Calculated properties

formula; symmetry; method; remark; result
TaNbSi2P2; P4mm; r²SCAN; -; "cell volume V 90.81 Å³; number of formula units Z 1"
manganese bismuth oxide MnBi2O6; P-31m; HISS; "not the ground state; doubtful"; volume of the unit cell (9 atoms) 117.6 Å³
C12H14N2O; P-1; r2SCAN+rVV10; -; "unit cell volume 495.9 Å³; number of formula units Z 2"
K-Li-Au compound K6Li16Au7; Fm-3m; r²SCAN; -; "cell volume V (Z = 4) 2558 Å³; volume per atom 22.05 Å³"
nickel zirconium fluoride NiZrF6; Fm-3m; PBE; -; "unit cell volume 526.9 Å³; number of atoms in the cell 32; volume per atom 16.47 Å³"
antifluorite lithium selenide; Fm-3m; PET-OMat-S (machine-learned potential); -; "unit cell volume 215.9 Å³; number of formula units Z 4"
potassium tin telluride K2Sn3Te5; C2/m; r²SCAN; -; "unit cell volume 756.1 Å³; number of formula units Z 2"
Mg-Pt-Ag compound Mg2PtAg; P4/mmm; PET-MAD-S 1.6 (machine-learned potential); -; "cell volume V 66.87 Å³; number of formula units Z 1"
Hf3C2P; P-3m1; r2SCAN+D3(BJ)-ATM; -; cell volume V (Z = 1) 84.61 Å³
In2PAs; P-4m2; SevenNet-l3i5 (machine-learned potential); -; volume of the unit cell (4 atoms) 112.1 Å³
FrAt (francium astatide); Pm-3m; PBEsol; -; "volume of the unit cell 102.1 Å³; number of atoms in the cell 2"
magnesium zinc sulfide Mg4ZnS5; C2/m; PBE; -; cell volume (20 atoms) 351.8 Å³
manganese cobalt boride MnCoB2; Pmn21; PBEsol; -; conventional cell volume (Z = 2) 62.44 Å³
Hf-In-Ga compound HfIn2Ga; I-4m2; PBEsol; -; "unit-cell volume 159.9 Å³; number of formula units Z 2"
Ag-Zn-Al compound Ag6ZnAl; P-6m2; r²SCAN; -; cell volume (Z = 1) 132.2 Å³
Pb4SnS4Se; R-3m; HSE06; -; "unit cell volume (hexagonal axes, Z = 3) 801.4 Å³; volume per atom 26.71 Å³"
Sr2LaF7; Imm2; r²SCAN; -; "unit-cell volume 297.2 Å³; number of atoms in the cell 20; volume per atom 14.86 Å³"
InGaPBi; P3m1; PBE; -; "unit cell volume 118.4 Å³; number of atoms in the cell 4"
LaNbB4; P6/mmm; TM; -; "volume of the unit cell 65.90 Å³; number of atoms in the cell 6"
barium aluminum titanium oxide BaAl2Ti2O8; P-3; LAK; -; "volume of the conventional unit cell (13 atoms) 216.2 Å³; volume per atom 16.63 Å³"
rhombohedral LaCuO3; -; MACE-MPA-0 (machine-learned potential); -; "unit cell volume (hexagonal axes, 30 atoms) 355.1 Å³; volume per atom 11.84 Å³"
Magnéli phase V5O9; P-1; vdW-DF-cx; -; conventional cell volume (28 atoms) 276.4 Å³
potassium silver fluoride KAgF2; P4/mmm; r2SCAN+rVV10; -; "unit cell volume (Z = 1) 69.88 Å³; volume per atom 17.47 Å³"
Fe3NiN; Pm-3m; revTPSS; -; "unit-cell volume (Z = 1) 52.25 Å³; volume per atom 10.45 Å³"